{"compound": "ScZnAsO", "space_group": "R3̄m", "method": "MACE-MPA-0 (machine-learned potential)", "atomic volume [Å^3/atom]": 16.0}
{"compound": "CePdBi", "space_group": "F-43m", "system": "at 600 K", "method": "r2SCAN+rVV10", "phonon frequency below which 50% of the heat is carried [cm⁻¹]": 48, "phonon frequency below which 90% of the heat is carried [cm⁻¹]": 88}
{"compound": "(NH₄)₂PaF₇", "space_group": "P2₁/c", "method": "r2SCAN+rVV10", "energy above hull (E_hull) [meV per atom]": 0.0, "atomisation energy per atom [eV per atom]": 4.35, "ρ_calc [g/cm3]": 4.11, "energy of formation including the spin-orbit interaction [eV per atom]": -2.061}
{"compound": "YBO₃", "space_group": "R3̄c", "method": "r²SCAN", "electric field gradient (EFG) Vzz at oxygen nuclei [×10²¹ V/m²]": -5.60, "electric field gradient asymmetry η at the oxygen nucleus": 0.91, "magnitude of the O quadrupole coupling constant [MHz]": 3.47, "highest-frequency O NQR line [MHz]": 0.931}
{"compound": "LuMg2La", "space_group": "Fm-3m", "method": "HSE", "N(E) within ~0.2 eV of EF [states/eV per atom]": 0.777, "mean magnitude of the group velocity on the Fermi surface [10⁵ m/s]": 4.612}
{"compound": "CaMnSe₂", "space_group": "R3̄m", "method": "r²SCAN", "valence-band hole effective mass within the ab plane [m0]": 0.76, "m*h,∥c [m0]": 1.4}
{"compound": "C26H10F2N4Se2", "space_group": "P-1", "method": "r2SCAN+rVV10", "bulk modulus B0 [GPa]": 14}
{"compound": "Ir2Co3", "space_group": "I4/mmm", "method": "r²SCAN", "remark": "doubtful: it includes the strain energy of another functional's geometry", "formation energy from the elements [eV per atom]": 0.09}